Simulation summary

| crystal | symmetry | functional | result |
|---|---|---|---|
| gallium(II) sulfide | P63/mmc | rev-vdW-DF2 | volume of the unit cell (Z = 2) 73.67 Å³ |
| PbSi5N8 | R-3m | MACE-MPA-0 (machine-learned potential) | volume of the unit cell (hexagonal axes) 404.9 Å³; number of atoms in the cell 42 |
| AlIn2Pd4Ca | R-3m | r2SCAN meta-GGA | volume of the unit cell (hexagonal axes, 24 atoms) 432.7 Å³ |
| As4Se2S3 | C2/c | PET-MAD-S 1.6+D3(BJ) (machine-learned potential) | volume of the unit cell (Z = 4) 920.4 Å³ |
| TlPd5CsTe2 | P-6m2 | r²SCAN+rVV10 | volume of the unit cell (Z = 1) 204.0 Å³ |
| Sr3MgFe2O9 | P3m1 | r2SCAN meta-GGA | volume of the unit cell 169.3 Å³; number of atoms in the cell 15 |
| Be2GeSiAs4 | I-4 | r2SCAN meta-GGA | volume of the unit cell 310.1 Å³; number of formula units Z 2 |
| W3N2 | R-3m | SevenNet-0 (machine-learned potential) | volume of the unit cell (hexagonal axes, Z = 3) 171.7 Å³ |
| C6HF5O | Cc | r²SCAN+D3(BJ) | volume of the unit cell (156 atoms) 1722 Å³ |
| LiAgB2Si2 | P-3m1 | PET-OMat-S (machine-learned potential) | volume of the unit cell (6 atoms) 82.09 Å³ |
| Na9NTe3 | Pm-3m | r2SCAN meta-GGA | volume of the unit cell (Z = 1) 333.0 Å³ |
| selenium | Pmma | DFT (PBE) | volume of the unit cell (4 atoms) 96.97 Å³ |
| MoWNbSi6 | Fmm2 | r²SCAN+SOC | volume of the unit cell 496.0 Å³; number of formula units Z 4 |
| ordered K0.5Na0.5SH | C2/m | r²SCAN+rVV10 | volume of the unit cell 228.5 Å³; number of atoms in the cell 12 |
| Al3InN3P | P3m1 | DFT (PBEsol) | volume of the unit cell (Z = 1) 110.8 Å³; volume per atom 13.85 Å³ |
| YKTe2 | R3m | r2SCAN meta-GGA | volume of the unit cell (hexagonal axes) 432.8 Å³; number of atoms in the cell 12 |
| NiMnSb6 | C2/m | DFT (PBEsol) | volume of the unit cell 752.1 Å³; number of formula units Z 4 |
| Li3CeU3Se8 | R-3m | r²SCAN+rVV10 | volume of the unit cell (hexagonal axes) 1157 Å³; number of atoms in the cell 45 |
| InKSiS4 | I-4 | r2SCAN meta-GGA | volume of the unit cell 405.6 Å³; number of atoms in the cell 14 |
| Cu2CdSiTe2S2 | C2 | r2SCAN meta-GGA | volume of the unit cell (Z = 2) 371.4 Å³ |
| ZnBeSe2 | P-4m2 | DFT (PBEsol) | volume of the unit cell (4 atoms) 78.24 Å³ |
| silver fluoride | P63/mmc | r2SCAN meta-GGA | volume of the unit cell (4 atoms) 57.36 Å³; volume per atom 14.34 Å³ |
| BiInScLaO6 | Pm | DFT (PBEsol) | volume of the unit cell (10 atoms) 146.1 Å³; volume per atom 14.61 Å³ |
| BaNaTeF | P4/nmm | r²SCAN+rVV10 | volume of the unit cell 216.6 Å³; number of formula units Z 2 |
| ordered Ba0.5Sr0.5MnO3 | P-6m2 | CHGNet 0.3.0 (machine-learned potential) | volume of the unit cell 136.8 Å³; number of atoms in the cell 10 |
| C49 hafnium disilicide | Cmcm | AM05 | volume of the unit cell 189.1 Å³; number of formula units Z 4; volume per atom 15.76 Å³ |
| Ca2AgSn | Fm-3m | HSE06 hybrid DFT | volume of the unit cell (16 atoms) 431.9 Å³; volume per atom 27.00 Å³ |
| Zr2Cs3P5S18 | Cc | r²SCAN+rVV10 | volume of the unit cell 3146 Å³; number of formula units Z 4 |
| SnCa2I6 | P-31m | r²SCAN+rVV10 | volume of the unit cell 364.1 Å³; number of formula units Z 1; volume per atom 40.45 Å³ |
| W6HfO12 | R-3 | r2SCAN meta-GGA | volume of the unit cell (hexagonal axes) 707.9 Å³; number of atoms in the cell 57 |
| NbAu7 | Fm-3m | HISS | volume of the unit cell 562.4 Å³; number of atoms in the cell 32 |
| Fe3Ca5O12 | P-1 | r²SCAN+U | volume of the unit cell 228.8 Å³; number of atoms in the cell 20; volume per atom 11.44 Å³ |